## Au$_{3}$CsSe$_{2}$ in P$\bar{3}$m1
r²SCAN+rVV10 and r²SCAN results
wavenumber of the most intense infrared band: 209 1/cm
intensity of the strongest infrared line: 90.0 km/mol
total infrared absorption intensity: 166 km/mol
frequency of the highest polar LO mode: 245 1/cm

## GaMnYO$_{5}$ in Pbam
r²SCAN+U and HSE06 results
wavenumber of the most intense infrared band: 443 1/cm
intensity of the strongest infrared line: 1469 km/mol
total infrared absorption intensity: 6879 km/mol
frequency of the highest polar LO mode: 786 1/cm

## K$_{3}$MoOS$_{4}$H in Pmn2$_{1}$
r²SCAN+rVV10 and r²SCAN results
wavenumber of the most intense infrared band: 879 1/cm
intensity of the strongest infrared line: 484 km/mol
total infrared absorption intensity: 2081 km/mol
frequency of the highest polar LO mode: 2630 1/cm

## Al$_{2}$CaSiO$_{6}$ in Cc
r2SCAN results
wavenumber of the most intense infrared band: 749 1/cm
intensity of the strongest infrared line: 873 km/mol
total infrared absorption intensity: 7500 km/mol
frequency of the highest polar LO mode: 1091 1/cm

## CuCNH$_{2}$S$_{2}$ in P2$_{1}$2$_{1}$2$_{1}$
r2SCAN results
wavenumber of the most intense infrared band: 3391 1/cm
intensity of the strongest infrared line: 1004 km/mol
total infrared absorption intensity: 4378 km/mol
frequency of the highest polar LO mode: 3532 1/cm

## TiSc$_{2}$FeO$_{6}$ in P1
r²SCAN+U and HSE06 results
wavenumber of the most intense infrared band: 282 1/cm
intensity of the strongest infrared line: 1477 km/mol
total infrared absorption intensity: 12325 km/mol
frequency of the highest polar LO mode: 768 1/cm

## C$_{12}$H$_{6}$Li$_{2}$O$_{4}$ in P2$_{1}$/c
r²SCAN+rVV10 and r²SCAN results
wavenumber of the most intense infrared band: 1382 1/cm
intensity of the strongest infrared line: 2522 km/mol
total infrared absorption intensity: 7604 km/mol
frequency of the highest polar LO mode: 3206 1/cm

## Nd2MgSnO6 in P21/c
r2SCAN results
wavenumber of the most intense infrared band: 396 1/cm
intensity of the strongest infrared line: 986 km/mol
total infrared absorption intensity: 7613 km/mol
frequency of the highest polar LO mode: 655 1/cm